formula	space group	theory	reflectance (450 nm) [%]	reflectance (550 nm) [%]	reflectance (633 nm) [%]	reflectance (650 nm) [%]
HfPt9Zn2	P4/mmm	DFT (r2SCAN)	67	60	54	53
ordered BaIn1.5Ga2Al0.5	P-4m2	DFT (r2SCAN)	64	60	59	59